formula	symmetry	theory	result
BaZn	Pm$\bar{3}$m, cubic	r2SCAN	cell volume 68.03 Å³; number of atoms in the cell 2; volume per atom 34.01 Å³
potassium lutetium sulfide (KLuS$_2$)	R$\bar{3}$m, rhombohedral	r2SCAN	unit-cell volume (hexagonal axes, Z = 3) 296.3 Å³; volume per atom 24.69 Å³
TiW$_2$MoSi$_8$	Cmmm, orthorhombic	PBEsol	unit cell volume (Z = 2) 322.4 Å³
CuInSeS	I2$_1$2$_1$2$_1$, orthorhombic	r2SCAN	unit cell volume (16 atoms) 365.3 Å³